Simulation summary

HfTiC2 [P4/mmm] was studied in PW91, where its volume of the conventional unit cell equals 46.07 Å³ and its number of formula units Z equals 1.
Within r2SCAN+rVV10, C10H18OS4 [P21] is found to have a unit-cell volume (66 atoms) of 647.5 Å³.
Within r²SCAN, BaY2FeO6 [R-3] is found to have a unit cell volume (hexagonal axes) of 444.6 Å³, a number of atoms in the cell of 30 and a volume per atom of 14.82 Å³.
Within GGA-PBE, VNbCN [#156] is found to have a unit cell volume (Z = 1) of 40.56 Å³.
FeCo2Ge2 [Pmma] was studied in r²SCAN, where its volume of the conventional unit cell equals 126.3 Å³ and its number of atoms in the cell equals 10.
Within r²SCAN, Co3AgCu3 [R3m] is found to have a volume of the unit cell (hexagonal axes) of 254.1 Å³ and a number of atoms in the cell of 21.
Ba2Hf2ZrO8 [#12] was studied in GGA-PBEsol, where its volume of the conventional unit cell equals 418.9 Å³ and its number of formula units Z equals 2.
Within r²SCAN, PdIn12V3O28 [#1] is found to have a volume of the conventional unit cell of 523.6 Å³ and a number of atoms in the cell of 44.
Cu3In4Sn [#99] was studied in r²SCAN, where its volume of the unit cell equals 157.4 Å³ and its number of atoms in the cell equals 8.
Within r²SCAN, Rb4Pb9 [#107] is found to have a cell volume V (Z = 2) of 1132 Å³.
Mg12ZrAl16 [I-43m] was studied in GGA-PBEsol, where its cell volume equals 1108 Å³ and its number of formula units Z equals 2.
Within r²SCAN, Ti4Nb2SnB10S2 [#187] is found to have a conventional cell volume of 208.0 Å³, a number of atoms in the cell of 19 and a volume per atom of 10.95 Å³.
potassium hexafluoroiridate(V) [#166] was studied in r²SCAN, where its cell volume (hexagonal axes, Z = 3) equals 357.1 Å³ and its volume per atom equals 14.88 Å³.
LiMgAs [F-43m] was studied in HSE, where its conventional cell volume equals 233.6 Å³ and its number of formula units Z equals 4.
Within r2SCANh, MgInGaSnN4 [#7] is found to have a volume of the conventional unit cell (16 atoms) of 215.8 Å³.
AgCuSbO4 [Imma] was studied in r2SCAN+U, where its cell volume V equals 359.0 Å³ and its number of formula units Z equals 4.
Within r2SCAN+U, VBrCl2 [#2] is found to have a cell volume V (Z = 2) of 211.5 Å³ and a volume per atom of 26.44 Å³.
MgCd3S4 [#156] was studied in r²SCAN, where its conventional cell volume equals 197.8 Å³ and its number of formula units Z equals 1.
V5Ge [Cmmm] was studied in BEEF-vdW, where its cell volume (Z = 2) equals 162.6 Å³.
WTiN [R3m] was studied in GGA-PBEsol, where its unit cell volume (hexagonal axes, 9 atoms) equals 107.1 Å³.
Within r2SCAN-L, CsCl-type TlBr [Pm-3m] is found to have a volume of the unit cell of 64.32 Å³ and a number of atoms in the cell of 2.
Within BEEF-vdW, Ga2Al4N5P [#156] is found to have a conventional cell volume (Z = 1) of 148.8 Å³ and a volume per atom of 12.40 Å³.
Within r²SCAN, antifluorite dimagnesium germanide is found to have a cell volume of 256.5 Å³, a number of atoms in the cell of 12 and a volume per atom of 21.38 Å³.
KBrF [#139] was studied in TM, where its unit cell volume (12 atoms) equals 277.3 Å³.
Sn3Si5 [P-43m] was studied in GFN1-xTB (tight binding), where its cell volume V equals 204.7 Å³ and its number of formula units Z equals 1.
ordered Hf0.5Ti0.5N [#123] was studied in DFT-LDA, where its unit cell volume (4 atoms) equals 40.63 Å³.
VNi6Al [#123] was studied in r²SCAN, where its cell volume V (8 atoms) equals 86.96 Å³.
Li4Cu4PAs3 [#38] was studied in MACE-MPA-0 (machine-learned potential), where its cell volume V equals 369.9 Å³ and its number of formula units Z equals 2.
gamma-Fe2WO6 was studied in r2SCAN+rVV10, where its unit cell volume equals 374.4 Å³ and its number of atoms in the cell equals 36.
Within r2SCAN+rVV10, CuSn2Bi3 [#156] is found to have a cell volume V (78 atoms) of 2309 Å³.
Within optPBE-vdW, PdAuO2 [#194] is found to have a volume of the conventional unit cell (8 atoms) of 119.6 Å³.
InBN2 [R-3m] was studied in GGA-PBEsol, where its conventional cell volume (hexagonal axes) equals 106.0 Å³, its number of atoms in the cell equals 12 and its volume per atom equals 8.833 Å³.